First-principles data

* Tm15H4O15F11 in P3m1, No. 156: DFT-r2SCAN volume of the conventional unit cell (45 atoms) 550.8 Å³
* V3MoGe8 in Immm, No. 71: DFT-PBEsol conventional cell volume (Z = 2) 347.3 Å³
* HfTiSi2C4 in P3m1: PET-OMat-S (machine-learned potential) volume of the unit cell 100.7 Å³, number of atoms in the cell 8
* HfRhPtAu in Pmmm, No. 47: DFT (LDA) volume of the conventional unit cell (4 atoms) 62.00 Å³, volume per atom 15.50 Å³